[r2SCAN+rVV10] trigonal manganese disulfide (P-3m1): average phonon frequency ⟨ω⟩ = 250 1/cm, Debye characteristic temperature from the first moment of the phonon spectrum = 479 K, widest phononic band gap = 30 1/cm, ZPE = 46.4 meV/atom, constant-volume specific heat capacity at 298 K = 0.552 J g⁻¹ K⁻¹
[r2SCAN+rVV10] orthorhombic Nd4N2Te3 (Pnma): first moment of the normalized neodymium partial phonon density of states = 119 1/cm, first moment of the normalized nitrogen partial phonon density of states = 455 1/cm, first moment of the normalized tellurium partial phonon density of states = 95 1/cm
[DFT-r2SCAN] B2 ScZn (Pm-3m): first moment of the normalized scandium partial phonon density of states = 186 1/cm, first moment of the normalized zinc partial phonon density of states = 122 1/cm
[DFT-r2SCAN] rhombohedral ZnMn3Cr8S16 (R3m): first moment of the normalized zinc partial phonon density of states = 145 1/cm, first moment of the normalized manganese partial phonon density of states = 176 1/cm, first moment of the normalized chromium partial phonon density of states = 237 1/cm, first moment of the normalized sulfur partial phonon density of states = 271 1/cm
[DFT-r2SCAN] Mn5Ge3 (P63/mcm): first moment of the normalized manganese partial phonon density of states = 187 1/cm, first moment of the normalized germanium partial phonon density of states = 182 1/cm
[r2SCAN+rVV10] orthorhombic tungsten ditelluride: first moment of the normalized tungsten partial phonon density of states = 148 1/cm, first moment of the normalized tellurium partial phonon density of states = 133 1/cm
[DFT-r2SCAN] orthorhombic SrAg2GeS4 (I222): first moment of the normalized silver partial phonon density of states = 74 1/cm, first moment of the normalized strontium partial phonon density of states = 85 1/cm, first moment of the normalized germanium partial phonon density of states = 210 1/cm, first moment of the normalized sulfur partial phonon density of states = 232 1/cm
[r2SCAN+rVV10] Rb2PtSe2 (Immm): first moment of the normalized rubidium partial phonon density of states = 78 1/cm, first moment of the normalized platinum partial phonon density of states = 113 1/cm, first moment of the normalized selenium partial phonon density of states = 150 1/cm
[r2SCAN+U] Mn2FeF6 (P42/mnm): first moment of the normalized manganese partial phonon density of states = 201 1/cm, first moment of the normalized iron partial phonon density of states = 213 1/cm, first moment of the normalized fluorine partial phonon density of states = 265 1/cm
[DFT-r2SCAN] LaTiSbO6 (P312): first moment of the normalized lanthanum partial phonon density of states = 112 1/cm, first moment of the normalized titanium partial phonon density of states = 310 1/cm, first moment of the normalized antimony partial phonon density of states = 234 1/cm, first moment of the normalized oxygen partial phonon density of states = 435 1/cm
[DFT-r2SCAN] Ti6Co16Si7 (Fm-3m): first moment of the normalized titanium partial phonon density of states = 195 1/cm, first moment of the normalized cobalt partial phonon density of states = 238 1/cm, first moment of the normalized silicon partial phonon density of states = 350 1/cm
[r2SCAN+U] triclinic NiGaO3 (P-1): first moment of the normalized nickel partial phonon density of states = 302 1/cm, first moment of the normalized gallium partial phonon density of states = 227 1/cm, first moment of the normalized oxygen partial phonon density of states = 479 1/cm
[r2SCAN+rVV10] CuHgInTe3 (Cm): first moment of the normalized copper partial phonon density of states = 123 1/cm, first moment of the normalized mercury partial phonon density of states = 60 1/cm, first moment of the normalized indium partial phonon density of states = 114 1/cm, first moment of the normalized tellurium partial phonon density of states = 112 1/cm
[DFT-r2SCAN] hexagonal germanium dioxide: first moment of the normalized germanium partial phonon density of states = 300 1/cm, first moment of the normalized oxygen partial phonon density of states = 493 1/cm
[r2SCAN+U] monoclinic MnPtAsO6 (C2/c): average phonon frequency ⟨ω⟩ = 412 1/cm, Debye characteristic temperature from the first moment of the phonon spectrum = 790 K, widest phononic band gap = 24 1/cm, ZPE = 76.6 meV/atom, constant-volume specific heat capacity at 298 K = 0.380 J g⁻¹ K⁻¹
[DFT-r2SCAN] monoclinic Cu2CdSnSe3S (Cm): first moment of the normalized copper partial phonon density of states = 111 1/cm, first moment of the normalized cadmium partial phonon density of states = 97 1/cm, first moment of the normalized tin partial phonon density of states = 138 1/cm, first moment of the normalized selenium partial phonon density of states = 151 1/cm, first moment of the normalized sulfur partial phonon density of states = 255 1/cm
[DFT-r2SCAN] orthorhombic lithium ozonide (Imm2): first moment of the normalized lithium partial phonon density of states = 290 1/cm, first moment of the normalized oxygen partial phonon density of states = 429 1/cm
[DFT-r2SCAN] rhombohedral Cu4SnP10 (R3m): first moment of the normalized copper partial phonon density of states = 151 1/cm, first moment of the normalized tin partial phonon density of states = 94 1/cm, first moment of the normalized phosphorus partial phonon density of states = 331 1/cm
[r2SCAN+rVV10] BaGa2Se4 (I422): first moment of the normalized barium partial phonon density of states = 80 1/cm, first moment of the normalized gallium partial phonon density of states = 179 1/cm, first moment of the normalized selenium partial phonon density of states = 140 1/cm
[r2SCAN+rVV10] monoclinic palladium disulfide (C2/m): average phonon frequency ⟨ω⟩ = 231 1/cm, Debye characteristic temperature from the first moment of the phonon spectrum = 443 K, widest phononic band gap = 64 1/cm, ZPE = 42.9 meV/atom, constant-volume specific heat capacity at 298 K = 0.388 J g⁻¹ K⁻¹
[DFT-r2SCAN] Na4Ga3Ge3O12Cl (P-43n): first moment of the normalized sodium partial phonon density of states = 191 1/cm, first moment of the normalized gallium partial phonon density of states = 255 1/cm, first moment of the normalized germanium partial phonon density of states = 303 1/cm, first moment of the normalized oxygen partial phonon density of states = 473 1/cm, first moment of the normalized chlorine partial phonon density of states = 130 1/cm
[DFT-r2SCAN] zinc blende indium nitride: average phonon frequency ⟨ω⟩ = 333 1/cm, Debye characteristic temperature from the first moment of the phonon spectrum = 639 K, widest phononic band gap = 227 1/cm, ZPE = 61.9 meV/atom, constant-volume specific heat capacity at 298 K = 0.301 J g⁻¹ K⁻¹; vs experiment: InN (wurtzite, P63mc): Debye temperature 660 K (calorimetric, calorimetry)
[DFT-r2SCAN] LaRhIn5 (P4/mmm): first moment of the normalized lanthanum partial phonon density of states = 120 1/cm, first moment of the normalized rhodium partial phonon density of states = 136 1/cm, first moment of the normalized indium partial phonon density of states = 102 1/cm
[r2SCAN+rVV10] monoclinic Ag2HgSnTeS3 (Cm): average phonon frequency ⟨ω⟩ = 144 1/cm, Debye characteristic temperature from the first moment of the phonon spectrum = 276 K, widest phononic band gap = 44 1/cm, ZPE = 26.8 meV/atom, constant-volume specific heat capacity at 298 K = 0.248 J g⁻¹ K⁻¹
[DFT-r2SCAN] tetragonal Ag2CuPS4 (I-4): first moment of the normalized silver partial phonon density of states = 66 1/cm, first moment of the normalized copper partial phonon density of states = 112 1/cm, first moment of the normalized phosphorus partial phonon density of states = 375 1/cm, first moment of the normalized sulfur partial phonon density of states = 259 1/cm
[DFT-r2SCAN] tetragonal Ta5Ge3 (I4/mcm): first moment of the normalized tantalum partial phonon density of states = 133 1/cm, first moment of the normalized germanium partial phonon density of states = 205 1/cm
[r2SCAN+rVV10] rhombohedral magnesium indium selenide (R-3m): first moment of the normalized magnesium partial phonon density of states = 214 1/cm, first moment of the normalized indium partial phonon density of states = 125 1/cm, first moment of the normalized selenium partial phonon density of states = 141 1/cm
[DFT-r2SCAN] CaPtSbO6 (P-31c): first moment of the normalized calcium partial phonon density of states = 196 1/cm, first moment of the normalized platinum partial phonon density of states = 198 1/cm, first moment of the normalized antimony partial phonon density of states = 204 1/cm, first moment of the normalized oxygen partial phonon density of states = 448 1/cm
[DFT-r2SCAN] triclinic SrMg2(AsO4)2 (P-1): first moment of the normalized strontium partial phonon density of states = 125 1/cm, first moment of the normalized magnesium partial phonon density of states = 325 1/cm, first moment of the normalized arsenic partial phonon density of states = 333 1/cm, first moment of the normalized oxygen partial phonon density of states = 466 1/cm
[DFT-r2SCAN] rhombohedral ordered ZnSe0.8S0.2 (R3m): first moment of the normalized zinc partial phonon density of states = 147 1/cm, first moment of the normalized selenium partial phonon density of states = 164 1/cm, first moment of the normalized sulfur partial phonon density of states = 256 1/cm
[DFT-r2SCAN] cubic Sc3Ga5O12 (Ia-3d): first moment of the normalized scandium partial phonon density of states = 227 1/cm, first moment of the normalized gallium partial phonon density of states = 255 1/cm, first moment of the normalized oxygen partial phonon density of states = 463 1/cm
[DFT-r2SCAN] Mo3Co3C (Fd-3m): average phonon frequency ⟨ω⟩ = 241 1/cm, Debye characteristic temperature from the first moment of the phonon spectrum = 462 K, ZPE = 44.8 meV/atom, constant-volume specific heat capacity at 298 K = 0.320 J g⁻¹ K⁻¹